Computed values

Compound  Space group  System  Functional  Remark  Result
Sb3Te4  R-3m, #166  -  r2SCAN, from the Fermi surface  -  r2SCAN mean plasma frequency ωp 5.47 eV
Y6Co2Pt  Immm, #71  -  r2SCAN meta-GGA  -  calculated electronic band gap Eg with SOC included 0.00 eV
La2Zn4In3Ga  P-4m2, #115  -  r2SCAN meta-GGA  -  ε1 at 633 nm -3.1; absorptive part ε2 of the complex permittivity for 633 nm light 25
Cu2MgSiSe2S2  C2  at 600 K  r2SCAN meta-GGA  -  lattice contribution to the thermal conductivity 2.1 W/(m·K); κ_lat without phonon-isotope scattering 2.1 W/(m·K); κ_lat (grain size 100 nm) 1.3 W/(m·K); lattice component of thermal diffusivity 1.0 mm²/s; constant-volume heat capacity 1.99 MJ/(m³ K); anharmonic phonon linewidth as a percentage of phonon frequency (weighted by heat capacity) 7.0
NbPdSi  Pnma, #62  (010) surface plane, 9.4 Å film  r2SCAN meta-GGA  -  mean nearest-neighbour distance 2.487 Å; slab thickness d between the centres of the outermost atoms 7.692 Å; shortest interatomic contact 2.369 Å
Sc6TaO12  R-3, #148  -  r2SCAN meta-GGA  -  electric field gradient Vzz at Sc -4.02 ×10²¹ V/m²; asymmetry parameter of the electric field gradient at Sc 0.86; unsigned quadrupole coupling constant (QCC) of Sc 21.4 MHz; maximum scandium nuclear quadrupole resonance (NQR) frequency 4.22 MHz; electric field gradient Vzz at Ta 20.3 ×10²¹ V/m²; asymmetry parameter of the electric field gradient at Ta 0.00
Ni2Si  Pnma, #62  dilute V impurity  r2SCAN meta-GGA  it replaces Ni; with a chemical potential of -0.64 eV for the replaced atom  ΔH_sol (elemental solute reference) -0.14 eV
a-Ge0.21As0.09Se0.7  -  -  r2SCAN+rVV10  a learned potential made the glass; this method failed its lab check; its conductivities tend to be low  AF thermal conductivity at 100 K 0.128 W/(m·K); AF thermal conductivity at 150 K 0.137 W/(m·K); AF thermal conductivity at 200 K 0.140 W/(m·K); AF thermal conductivity at 250 K 0.143 W/(m·K); AF thermal conductivity at 400 K 0.145 W/(m·K); AF thermal conductivity at 500 K 0.146 W/(m·K)
cubic CdSe (110)/InP (110) heterojunction  -  -  r2SCAN+rVV10  this method missed its lab check  ΔEc (CdSe relative to InP) -0.54 eV
3R-MoS2  R3m  +4.5% shear strain between [11-20] and [0001]  HSE06+D3  -  calculated band gap 1.6 eV
BaZnMnF6  P312, #149  (10-11) surface plane, F-terminated, with F and Mn beneath, from the bulk band edges  HSE06 hybrid DFT  -  valence band maximum below the vacuum level 6.6 eV
BiAtCl2  C2/m, #12  -  r2SCAN+rVV10  -  energy above the convex hull 25 meV atom⁻¹; volumetric mass density 5.67 g cm⁻³; spin-orbit-corrected formation energy per atom -0.812 eV atom⁻¹
Hg4SiGe3Te4  P3m1  -  PET-OMat-S (machine-learned potential)  -  average volume per atom 30 A^3/atom
Ta2RuRh  C2/m, #12  -  r2SCAN meta-GGA  -  nearest-neighbour bond length d(Ta–Rh) 2.67 Å; nearest-neighbour bond length d(Ta–Ru) 2.67 Å
CaTi2O5  Pbam, #55  hydrogen in an interstitial position  HSE06 hybrid DFT  -  charge-state transition level (0/1+) referenced to the VBM 3.78 eV; charge-state transition level (0/1+) under the CBM 0.51 eV; charge-state transition level (1−/0) referenced to the VBM 4.11 eV; charge-state transition level (1−/0) under the CBM 0.18 eV
MgZnPtO4  Imma  holes  HSE06 with spin–orbit coupling  -  S (600 K, doping 1e+18 cm⁻³) 669 μV K⁻¹; S (600 K, doping 1e+19 cm⁻³) 471 μV K⁻¹; S (600 K, doping 1e+20 cm⁻³) 276 μV K⁻¹; S (600 K, doping 1e+21 cm⁻³) 109 μV K⁻¹
VFeF6  R-3, #148  -  HSE06 hybrid DFT  -  stiffness matrix element C44 49.29 GPa; highest spin magnetic moment among all atomic sites 4.279 μ_B; Poisson's ratio (Voigt–Reuss–Hill average) 0.000; longitudinal sound velocity vl (polycrystalline) 4.630 km/s; shear sound speed (polycrystalline) 3.274 km/s; θD^el 444.5 K
Dy5C2Br9  P21/c  -  r2SCAN+rVV10  -  electron effective mass 6.90 m₀
amorphous Zn68In24W8 oxide  -  -  r2SCAN meta-GGA  a learned potential made the glass  DC dielectric constant 14.219
C13H22B2N2Zn  P-1, #2  -  r2SCAN+rVV10  -  formation energy from the elements -0.1 eV atom⁻¹
Fe2VO5  Cc  -  r2SCAN+U  -  volumetric mass density 4.87 g cm⁻³; energy relative to competing phases 22 meV atom⁻¹
Ca4AgZn3  R-3m, #166  -  r2SCAN meta-GGA  -  average volume per atom 25 A^3/atom
Sc8C3N  R-3m, #166  -  r2SCAN meta-GGA  -  Eliashberg coupling constant λ 0.14; percentage of the electron-phonon coupling constant λ from the three lowest branches 9 %; superconducting critical temperature Tc 0.00 K; Tc^aniso 0.00 K; phonon-enhanced Sommerfeld coefficient 12 mJ/(K² mol of formula units); N(EF) for both spins 0.38 per eV per atom
GaAl4Sb5  Imm2, #44  -  r2SCAN meta-GGA  -  κ_lat along the a axis at 300 K from the phonon Boltzmann equation in r2SCAN 43.37 W/(m·K); b-axis κl at T = 300 K obtained by solving the BTE with the r²SCAN functional 33.20 W/(m·K); c-axis κ_lat at 300 K from first-principles Boltzmann transport (r²SCAN) 37.49 W/(m·K); Λ50 at 300 K (phonon BTE, r2SCAN) 655.4 nm; lattice contribution to the thermal conductivity at 300 K (directional average, single isotope per element, r2SCAN + BTE) 38.87 W/(m·K); four-phonon scattering fraction for heat-carrying modes at 300 K from the Boltzmann transport equation with r2SCAN 15.0 %
Ba8Cr3N8  C2/m  -  r2SCAN meta-GGA  -  elastic stiffness constant C44 22.0 GPa; elastic stiffness constant C55 22.1 GPa; elastic stiffness constant C66 23.4 GPa; elastic stiffness constant C15 4.7 GPa; elastic stiffness constant C25 -0.8 GPa; elastic stiffness constant C35 4.1 GPa
Sm2RuGe2  C2/m  -  r2SCAN meta-GGA  -  abs. cross section per particle volume (small sphere in water, 400–700 nm) 13 μm²/μm³; abs. cross section per particle volume (small sphere in water, 700–1350 nm) 5.5 μm²/μm³
Eu2GeB2O8  Pbcn, #60  -  r2SCAN meta-GGA  -  average Bader volume of Eu 14.8 Å³; average Bader volume of Ge 7.6 Å³; average Bader volume of B 1.2 Å³; average Bader volume of O 12.8 Å³
NaCa2Al2(PO4)2(OH)F4·2H2O  P21/m, #11  at 600 K  r2SCAN meta-GGA  -  frequency at 50% cumulative lattice thermal conductivity 66 1/cm; frequency at 90% cumulative lattice thermal conductivity 227 1/cm
Mg3HfTi2N6  C2/m  electrons  HSE06 with spin–orbit coupling  -  peak thermoelectric power factor per relaxation time at 300 K 12 ×10¹⁰ W/(m K² s); peak thermoelectric power factor per relaxation time at 600 K 32 ×10¹⁰ W/(m K² s); peak thermoelectric power factor per relaxation time at 900 K 55 ×10¹⁰ W/(m K² s)
SrAl2Ge2  P-3m1, #164  p-type carriers  r2SCAN with spin–orbit coupling  The undoped crystal's own electrons and holes change the coefficient by 10 μV/K or more up to 10²⁰ per cm³ at 300 K, up to 10²⁰ at 600 K and up to 10²⁰ at 900 K, and the second set's often at heavier doping and lower temperature too. Those values, of which some even have their sign reversed, hang on the overlap, and on giving electrons and holes the same relaxation time. r2SCAN can close a real gap. HSE06 gives these bands no gap  S (900 K, doping 1e+18 cm⁻³) -78 μV K⁻¹; S (900 K, doping 1e+19 cm⁻³) -75 μV K⁻¹; S (900 K, doping 1e+20 cm⁻³) -41 μV K⁻¹; S (900 K, doping 1e+21 cm⁻³) 78 μV K⁻¹
LiTl2VCl5  Cmc21, #36  -  r2SCAN+U+rVV10  -  mean Bader charge on lithium atoms 0.90 e; mean Bader charge on thallium atoms 0.75 e; mean Bader charge on vanadium atoms 1.44 e; mean Bader charge on chlorine atoms -0.77 e
Y4SnS2  Cmcm  -  r2SCAN+rVV10  -  absorptive part ε2 of the interband dielectric function averaged from 800 to 2500 nm 23